Ba2CuPt (R3m) | HISS | cell volume (hexagonal axes) 456.9 Å³ | number of formula units Z 3
Pt6Sb6Y2Zr3 (Cm) | DFT-r2SCAN | cell volume 797.3 Å³ | number of atoms in the cell 34 | volume per atom 23.45 Å³
BCLa2 (C2/m) | DFT-r2SCAN | cell volume 766.4 Å³ | number of formula units Z 8
half-Heusler BiLuPt | DFT-PBE | cell volume (Z = 4) 300.9 Å³
Cr2NbO6 (P42/mnm) | DFT-r2SCAN | cell volume 185.9 Å³ | number of atoms in the cell 18 | volume per atom 10.33 Å³
CrO4SbSr (Pnma) | PBE+U | cell volume (Z = 4) 479.9 Å³
TaTe4 (P4/mcc) | DFT-r2SCAN | cell volume (10 atoms) 303.0 Å³ | volume per atom 30.30 Å³
N5Nd2PTh (I4/mcm) | DFT-r2SCAN | cell volume 483.8 Å³ | number of formula units Z 4 | volume per atom 13.44 Å³